DFT results

hexagonal sodium osmium oxide Na2OsO4 (space group P-62m) was studied in r2SCAN+SOC (remark: The undoped crystal's own electrons and holes change the coefficient by 10 μV/K or more up to 10¹⁹ per cm³ at 600 K and up to 10²⁰ at 900 K, and the second set's often at heavier doping and lower temperature too. Those values hang on the gap, and on giving electrons and holes the same relaxation time. r2SCAN usually makes a gap too narrow. HSE06 gives these bands a gap of 1.79 eV), where its undoped conductivity σ divided by scattering time τ at room temperature equals 0.00050 ×10¹⁸ per Ω m s, its undoped conductivity σ divided by scattering time τ at 600 K equals 0.19 ×10¹⁸ per Ω m s and its undoped conductivity σ divided by scattering time τ at 900 K equals 1.6 ×10¹⁸ per Ω m s.
triclinic AgRuH2Cl8 (space group P-1) was studied in r2SCAN+rVV10, where its conduction-band density-of-states effective mass equals 3.6 m₀, its CB effective density of states at room temperature equals 1.7e+20 cm^-3, its ΔE to next CB (same spin) equals 0.16 eV, its effective mass of a hole (m*_h) equals 3.0 m₀, its valence-band density-of-states effective mass equals 9.1 m₀ and its effective density of states in the valence band at room temperature equals 6.9e+20 cm^-3.
orthorhombic intermetallic NbNi2 (space group Immm) was studied in DFT (PBEsol), where its softest optical mode frequency at q = 0 (negative if unstable) equals 167.0 cm^-1, its electron-phonon coupling strength λ equals 0.511 and its electronic mean free path at room temperature equals 5.789 nm.
rhombohedral intermetallic Sr3Pt7Zn2 (space group R-3m) was studied in DFT (r2SCAN), where its shear modulus G equals 55.9 GPa, its modulus of elasticity equals 147 GPa, its lateral contraction ratio ν equals 0.31, its volumetric mass density equals 12.8 g/cm3, its modulus of hydrostatic compression equals 132 GPa and its universal anisotropic index equals 0.18.
Li3RuO4 (space group P2/c) was studied in r2SCANh, where its calculated largest energy gap near the Fermi level equals 2.440 eV, its calculated energy gap between occupied and unoccupied states equals 2.440 eV and its largest single-site spin moment (m_max) equals 2.025 Bohr magnetons.
Within DFT (r2SCAN), Ca2CuIrO6 (space group C2/m) is found to have an elastic stiffness C11 of 162 GPa, an elastic stiffness C12 of 81.5 GPa, an elastic stiffness C13 of 81.4 GPa, an elastic stiffness C22 of 243 GPa, an elastic stiffness C23 of 114 GPa and an elastic stiffness C33 of 260 GPa.
Rb3CrCl6 (space group R-3c) was studied in hybrid DFT (HSE06), where its calculated lowest direct bandgap equals 4.25 eV.
Within DFT (r2SCAN), HfZr2NiRh2In3 (space group Amm2) is found to have a Re(ε) at 633 nm of 7.1 and an imaginary part of the dielectric function at 633 nm of 23.
Within the study of a defect (r2SCAN, along one configuration coordinate), a substitutional silicon impurity at the nitrogen site in rhombohedral MgB9N (space group R-3m) is found to have a full width at half maximum of the defect emission at room temperature of 0.46 eV and a defect electron-phonon coupling strength (Huang-Rhys S) of 8.5.
Within r2SCAN+rVV10 shifted to the HSE06 gap, MgZnTe2 (space group P3m1) is found to have a n_∞ of 2.49, an electronic part of the relative permittivity (ε_el) of 6.19, a RI at 589 nm of 2.71, a birefringence Δn at long wavelengths of 0.009, a birefringence (λ = 589 nm) of 0.046 and a direct optical absorption onset E_onset at 1 μm⁻¹ of 2.35 eV.
The 193Ir Mössbauer spectrum of Zr6IrSe2 (space group P-62m) was studied in DFT (r2SCAN), where its δ(Ir) relative to metallic Ir equals 2.71 mm/s.
triclinic CaZrSiGeO7 (space group P1) was studied in MACE-MPA-0 (machine-learned potential), where its compression modulus equals 128 GPa.